DFT results

| Crystal | Space group | Functional | Result |
|---|---|---|---|
| rocksalt TbSe | - | r²SCAN | Fermi-level DOS projected onto Tb 5d orbitals (per eV per Tb atom) 0.78; Fermi-level DOS projected onto Se 4p orbitals (per eV per Se atom) 0.080 |
| GaHSe | P42/mmc | r²SCAN | density ρ 5.21 g cm⁻³; decomposition energy ΔE<sub>d</sub> (compound minus competing phases) 269 meV/atom; atomisation energy per atom 2.76 eV per atom |